Li4UO5 (I4/m), Co on U's site
functional: r²SCAN with HSE06 band edges
(2-/-) level relative to the valence band maximum: 1.89 eV
(2-/-) level's depth below the conduction band minimum: 2.14 eV
(3-/2-) level relative to the valence band maximum: 2.93 eV
(3-/2-) level's depth below the conduction band minimum: 1.10 eV

amorphous HfAl2O5, F on O's site, mean over sites
functional: r2SCAN meta-GGA
remark: the same calculation in HSE06 failed its lab check; a learned potential made the glass
(0/+) level relative to the valence band maximum: 4.20 eV
(-/0) level relative to the valence band maximum: 3.86 eV
(-/+) level relative to the valence band maximum: 4.03 eV

K₃(CO₃)F (#167), V_O
functional: r²SCAN with HSE06 band edges
remark: further charges may be stable
(+/2+) level relative to the valence band maximum: 0.83 eV
(+/2+) level's depth below the conduction band minimum: 5.04 eV
(0/+) level relative to the valence band maximum: 2.38 eV
(0/+) level's depth below the conduction band minimum: 3.50 eV

ordered Cd₀.₅Zn₀.₅Te (#8), V_Cd, 2a position with (x, y, z) = (0.24, 0, 0.91)
functional: r²SCAN+rVV10 with HSE06 band edges
remark: further charges may be stable
(2-/-) level relative to the valence band maximum: 0.72 eV
(2-/-) level's depth below the conduction band minimum: 1.11 eV